crystal; space group; system; functional; result
La4RhBr5; C2/m, monoclinic; -; r2SCAN+rVV10; "ΔE_hull 9 meV/atom; cohesive energy 4.78 eV atom⁻¹; density of states at the Fermi level 0.13 per eV per atom; unrenormalised electronic heat capacity coefficient 3.0 mJ/(mol K²); mass per unit volume 5.68 g/cc"
MgHfN2; R-3m, rhombohedral; -; r2SCAN; "C_V,m at 50 K 9.6 J/(mol K); C_V,m at 100 K 27.6 J/(mol K); C_V,m at 200 K 58.8 J/(mol K); C_V,m at 298 K 75.6 J/(mol K); C_V,m at 600 K 92.4 J/(mol K); C_V,m at 1000 K 97.2 J/(mol K)"
Y2Ir4ZnGe3; P-4m2; -; r2SCAN; "ΔE_hull 47 meV/atom; cohesive energy 5.78 eV atom⁻¹; density of states at the Fermi level 0.57 per eV per atom; unrenormalised electronic heat capacity coefficient 13.5 mJ/(mol K²); mass per unit volume 11.58 g/cc; E_form (SOC) -0.782 eV atom⁻¹"
Sc3GaO; Pm-3m, cubic; -; PET-OMAD-S (machine-learned potential); "softest optical mode frequency at q = 0 (negative if unstable) 150.2 1/cm; isotropically averaged linear thermal expansion coefficient (TEC) at room temperature 12.53 ppm/K; macroscopic Grüneisen parameter at room temperature 1.759; constant-pressure heat capacity at room temperature 111.15 J/(mol K); standard entropy at 298.15 K 131.50 J/(mol K)"
Ti5MoRh4; P4/mmm; -; PBEsol+DMFT; electronic specific heat coefficient 24.65 mJ/(mol K²)
Ti3AuN; Pm-3m, cubic; (001)-plane biaxial strain: +3%; PBEsol+DMFT; electronic specific heat coefficient 24.785 mJ/(mol K²)
Cr4TlGa; P4/nmm, tetragonal; -; PBEsol+DMFT; electronic specific heat coefficient 41.340 mJ/(mol K²)
K5Cd3F12; P-62m, hexagonal; -; r2SCAN; "ΔE_hull 12 meV/atom; cohesive energy 3.52 eV atom⁻¹; density of states at the Fermi level 0.53 per eV per atom; unrenormalised electronic heat capacity coefficient 25.2 mJ/(mol K²); mass per unit volume 3.71 g/cc"
chromium carbodiimide (Cr2(CN2)3); R-3c, rhombohedral; -; r2SCAN; "lattice vibrational entropy at 50 K 6 J/(mol K); lattice vibrational entropy at 100 K 25 J/(mol K); lattice vibrational entropy at 200 K 87 J/(mol K); lattice vibrational entropy at 298 K 145 J/(mol K); lattice vibrational entropy at 600 K 283 J/(mol K); lattice vibrational entropy at 1000 K 404 J/(mol K)"
DyGa2; P6/mmm; element: Ga; r2SCAN, harmonic, at constant volume; harmonic heat capacity C_V at 298 K (r2SCAN) 71.4 J/(mol K)
V3Rh4Ge; P2_1, monoclinic; -; r2SCAN; "ΔE_hull 32 meV/atom; cohesive energy 5.43 eV atom⁻¹; density of states at the Fermi level 0.32 per eV per atom; unrenormalised electronic heat capacity coefficient 6.08 mJ/(mol K²); mass per unit volume 9.67 g/cc"
Fr3Fe2Cl9; P6_3/mmc, hexagonal; -; r2SCAN+U+rVV10; "lattice vibrational entropy at 50 K 112 J/(mol K); lattice vibrational entropy at 100 K 249 J/(mol K); lattice vibrational entropy at 200 K 447 J/(mol K); lattice vibrational entropy at 298 K 575 J/(mol K); lattice vibrational entropy at 600 K 813 J/(mol K); lattice vibrational entropy at 1000 K 990 J/(mol K)"
Ca8As5P; I-4, tetragonal; -; r2SCAN+rVV10; "ΔE_hull 50 meV/atom; cohesive energy 3.94 eV atom⁻¹; density of states at the Fermi level 0.75 per eV per atom; unrenormalised electronic heat capacity coefficient 24.6 mJ/(mol K²); mass per unit volume 3.48 g/cc"
Ga6Sn; P4/nbm, tetragonal; -; r2SCAN; "ΔE_hull 115 meV/atom; cohesive energy 2.78 eV atom⁻¹; density of states at the Fermi level 0.34 per eV per atom; unrenormalised electronic heat capacity coefficient 5.53 mJ/(mol K²); mass per unit volume 6.48 g/cc; E_form (SOC) 0.117 eV atom⁻¹"
MgIn15Bi4; P4/mmm, tetragonal; -; r2SCAN+rVV10; "cohesive energy 2.57 eV atom⁻¹; density of states at the Fermi level 0.42 per eV per atom; unrenormalised electronic heat capacity coefficient 19.8 mJ/(mol K²); mass per unit volume 7.88 g/cc; E_form (SOC) 0.007 eV atom⁻¹"
BaAu4Ga4; I4/m, tetragonal; element: Ba; r2SCAN, harmonic, at constant volume; harmonic heat capacity C_V at 298 K (r2SCAN) 217.8 J/(mol K)